First-principles data

HfTa2Sn3 in #38 by r²SCAN → net magnetization 0.00 μ_B/atom
SrCoPdO6 in #162, +2% strain applied along the [0001] axis by PBEsol (remark: doubtful: a missing or small moment may come from starting with too little spin, or none) → net magnetization 0.22 μ_B/atom